Calculated properties

r2SCAN+rVV10 predicts that KBiSnCl₆ (P4₂nm, #102) has an energy of formation of -1.43 eV per atom. HSE06 gives TbMoO₄Cl (C2/m, #12) (remark: 4f levels left out) a calculated least direct gap of 4.20 eV. r2SCAN+U gives CaMg₆MnO₈ (P4/mmm, #123) an elastic constant (C11) of 277 GPa, an elastic constant (C12) of 89.2 GPa, an elastic constant (C13) of 92.2 GPa, an elastic constant (C33) of 278 GPa, an elastic constant (C44) of 122 GPa and an elastic constant (C66) of 124 GPa. r²SCAN gives Mg₄Pt₅Cu (P4/mmm, #123) an energy of formation of -0.76 eV per atom.